Computed values

Pt₁₀NiPd [P2/m] by DFT (PBEsol) (remark: another spin order may be lower) => net magnetic moment per f.u. 0.60 μB
RbKMn₂Cl₆ [Cmmm] by HSE06 hybrid DFT (remark: another spin order may be lower) => net magnetic moment per f.u. 10.0 μB
V₂RuSi [P4₁22] by r2SCAN meta-GGA => net magnetic moment per f.u. 0.00 μB
ZnGa₂SnAs₄ [I4̄] by r2SCAN meta-GGA => net magnetic moment per f.u. 0.00 μB
BaSn₂Sb₂ [P6₃/mmc] by r2SCAN+rVV10 => net magnetic moment per f.u. 0.00 μB
Hf₃Cu₄Si₂ [P6̄2m] by r2SCAN meta-GGA => net magnetic moment per f.u. 0.00 μB
cubic spinel Zn₂GeO₄ by r2SCAN meta-GGA => net magnetic moment per f.u. 0.00 μB
Ca₂Au₃As [Fmmm] by r2SCAN meta-GGA => net magnetic moment per f.u. 0.00 μB
BaMnPbSb [Imm2] by DFT (PBEsol) => net magnetic moment per f.u. 0.05 μB
Co₅Ag₆Al [P3m1] by DFT (PBE) (remark: another spin order may be lower) => net magnetic moment per f.u. 8.71 μB
Sn₃Se₄ [Pbam] by DFT (PBE) => net magnetic moment per f.u. 0.00 μB
PdNi₂Ga [P4/mmm] by DFT (PBEsol) => net magnetic moment per f.u. 0.73 μB
CrTiO₄ [P2/c] by DFT (PBE) => net magnetic moment per f.u. 2.00 μB
chalcopyrite AgFeSe₂ by AM05 (remark: in its own antiferromagnetic order) => net magnetic moment per f.u. 0.00 μB
CuZn₅O₆ [Cm] by DFT (PBE) (remark: doubtful; another spin order may be lower) => net magnetic moment per f.u. 0.98 μB
LiMnSiO₄ [P2₁2₁2₁] by PBE+U (remark: other calculations of this phase find no net moment) => net magnetic moment per f.u. 4.00 μB
Ce2Pt7Si4 [Pnma] by r2SCAN meta-GGA => net magnetic moment per f.u. 0.00 μB
Mg₄NiSTe₄ [I4̄] by LAK (remark: another spin order may be lower) => net magnetic moment per f.u. 2.0 μB
Y₇ThN₈ [Fm3̄m] by r2SCAN meta-GGA => net magnetic moment per f.u. 0.00 μB
AcFe₂Ge₂ [I4/mmm] by DFT (PBEsol) => net magnetic moment per f.u. 0.00 μB
GdAu3O6 [C2/c] by HSEsol (remark: the magnetic order is undecided) => net magnetic moment per f.u. 0.00 μB
CaIrAl [Pnma] by r2SCAN meta-GGA => net magnetic moment per f.u. 0.00 μB
Li2NiP4O12 [P-1] by HSE06 hybrid DFT (remark: the magnetic order is undecided) => net magnetic moment per f.u. 2.00 μB
Pt7InGe2 [I4/mmm] by r2SCAN meta-GGA => net magnetic moment per f.u. 0.00 μB